Vanadium on the hafnium site in non-crystalline AlHfO (atomic ratio Al:Hf:O = 25:12.5:62.5) was studied in HSE06 (remark: this method failed its lab check; a learned potential made the glass), where its standard deviation of the (+1/0) charge transition level above the VBM across sites equals 0.37 eV, its standard deviation of the (0/-1) charge transition level above the VBM across sites equals 0.42 eV and its standard deviation of the (-1/-2) charge transition level above the VBM across sites equals 0.16 eV.